PBEsol gives AlB3N4 [P-43m] a volume of the conventional unit cell of 55.73 Å³ and a number of formula units Z of 1.
TM gives Pd4Te [P-421c] a conventional cell volume (10 atoms) of 167.0 Å³.